Calculated properties

- PtSi in contact with Si(111), with segregated N: r²SCAN with HSE06 band edges (remark: this method failed its lab check) Schottky barrier Φ_n 0.71 eV, Schottky barrier Φ_p 0.41 eV
- Zr5Ir4Co in P4/mmm: SevenNet-l3i5 (machine-learned potential) shear modulus (VRH average) 20.85 GPa, Hill-averaged Young's modulus 60.24 GPa, elastic stiffness c11 183.7 GPa, elastic stiffness c12 169.2 GPa, elastic stiffness c13 181.9 GPa, elastic stiffness c33 245.8 GPa
- CuZn3InS5 in P1, In-on-Zn antisite (In_Zn), at (0.0, 0.2, 0.4) on Wyckoff site 1a, growth optimized to form this defect: r²SCAN with HSE06 band edges formation energy for E_F in the middle of the band gap 0.07 eV
- Sr2MnNpO6 in P21/c: r²SCAN+U abs(m_spin) on Mn (SOC) 4.08 μ_B, abs(m_spin) on Np (SOC) 1.27 μ_B, net μ_spin (SOC) 5.93 μB per formula unit
- NbMnB2 in Pnma: r²SCAN with spin–orbit coupling Nb orbital moment for magnetization along the a axis 0.000 μ_B
- ZnGa2Po4 in Aem2: GGA-PBEsol calculated density 7.634 g/cm³, mean nearest-neighbour distance 2.722 Å, length of lattice vector a 8.653 Å, length of lattice vector b 8.623 Å, c lattice constant 12.14 Å
- La3Al2Sn2 in Immm, (0 1 0) face, 11.4 Å thick film: PET-OMAD-S (machine-learned potential) surface energy 0.84 J/m2
- HgZn4Te5 in I-4m2: SevenNet-0 (machine-learned potential) frequency of the lowest Γ-point optical mode (negative values denote imaginary frequencies) 26.23 cm-1
- Ba6PSe2Br3 in C2/m: r²SCAN+rVV10 cell volume per atom 35.8 Å³ per atom
- Sc5Si3 on Si(111): r²SCAN with HSE06 band edges (remark: this method failed its lab check) Schottky barrier Φ_n 0.17 eV, Schottky barrier Φ_p 0.95 eV
- defect chalcopyrite ZnIn2Te4(100)/orthorhombic As2O5(100) interface: r²SCAN+rVV10 with HSE06 band edges band offset VBM(ZnIn2Te4) − VBM(As2O5) 3.19 eV, band offset CBM(ZnIn2Te4) − CBM(As2O5) 0.84 eV
- Y4Ta2In3C3 in C2/c: r²SCAN average Bader volume of Y 15.4 Å³, average Bader volume of Ta 16.9 Å³, average Bader volume of In 30.7 Å³, average Bader volume of C 16.1 Å³